Computed values

| crystal | space group | case | theory | remark | result |
|---|---|---|---|---|---|
| Bi3SbO7 | P-1 | interstitial H, in the growth that favours it most | r2SCAN with HSE06 band edges | - | defect formation energy of the +1 charge state for E_F at the valence band edge -1.34 eV; defect formation energy of the -1 charge state for E_F at the valence band edge 4.22 eV |
| Pr2(HPO3)3·H2O | No. 14 | hydrogen-site vacancy, 4e site (0.14, 0.75, 0.33), in equilibrium with the decomposition products of the host | r2SCAN with HSE06 band edges | - | defect formation energy of the +1 charge state for E_F at the valence band edge -0.94 eV; defect formation energy of the 0 charge state for E_F at the valence band edge 1.75 eV; defect formation energy of the -1 charge state for E_F at the valence band edge 5.69 eV |
| barium zinc oxide | No. 152 | oxygen-site vacancy, growth conditions most conducive to defect formation | r2SCAN with HSE06 band edges | further charges may be stable | defect formation energy of the +2 charge state for E_F at the valence band edge -3.04 eV; defect formation energy of the +1 charge state for E_F at the valence band edge -1.02 eV; defect formation energy of the 0 charge state for E_F at the valence band edge 1.35 eV |
| RuMg2LiH7 | No. 194 | magnesium-site vacancy, in equilibrium with the host's decomposition products | r2SCAN with HSE06 band edges | further charges may be stable | defect formation energy of the 0 charge state for E_F at the valence band edge 2.43 eV; defect formation energy of the -2 charge state for E_F at the valence band edge 8.17 eV |